Calculated properties

Within LAK, Mg2YSbO6 (R3) is found to have a unit-cell volume (hexagonal axes, 30 atoms) of 353.4 Å³. Within GGA-PBEsol, ScPtZn (Cmcm) is found to have a unit-cell volume (12 atoms) of 200.9 Å³. 4H-BaRhO3 (P63/mmc) was studied in r2SCAN meta-GGA, where its volume of the unit cell (Z = 4) equals 275.8 Å³. Within MACE-MPA-0 (machine-learned potential), La2YAlO6 (I4/m) is found to have a cell volume (Z = 2) of 263.6 Å³ and a volume per atom of 13.18 Å³. YMn2Cu (R3m) was studied in BEEF-vdW, where its cell volume (hexagonal axes, 12 atoms) equals 201.5 Å³. Zn4SeS2Te (I-4) was studied in Stillinger-Weber (force field), where its unit cell volume equals 364.9 Å³ and its number of atoms in the cell equals 16. IrInO4 (P2_1/c) was studied in GGA-PBEsol, where its unit cell volume equals 140.1 Å³ and its number of formula units Z equals 2. Within GGA-PBEsol, PbTi2NbO6 (P4/mmm) is found to have a cell volume of 114.0 Å³, a number of formula units Z of 1 and a volume per atom of 11.40 Å³. Within r2SCAN meta-GGA, CsNbO2F2 (Amm2) is found to have a unit cell volume of 207.6 Å³ and a number of formula units Z of 2. K2MnSe2O6 (R-3m) was studied in PBE+U, where its unit cell volume (hexagonal axes) equals 538.2 Å³, its number of atoms in the cell equals 33 and its volume per atom equals 16.31 Å³. Within r²SCAN+U, Na4FeO5 (P-1) is found to have a unit cell volume (20 atoms) of 230.0 Å³. Ba5SrS4O2 (C2/m) was studied in SevenNet-0 (machine-learned potential), where its volume of the unit cell (24 atoms) equals 690.5 Å³. MgHg4Se4Te (I-4m2) was studied in HISS+SOC, where its cell volume (20 atoms) equals 582.1 Å³ and its volume per atom equals 29.10 Å³. Gd3GaO6 (Cmc21) was studied in r2SCAN meta-GGA, where its conventional cell volume (Z = 4) equals 554.4 Å³ and its volume per atom equals 13.86 Å³. Within r2SCAN meta-GGA, ErTl3 (Pm-3m) is found to have a conventional cell volume of 104.0 Å³ and a number of formula units Z of 1. Within rev-vdW-DF2, tetragonal TlInSe2 (I4/mcm) is found to have a cell volume of 461.5 Å³, a number of atoms in the cell of 16 and a volume per atom of 28.84 Å³.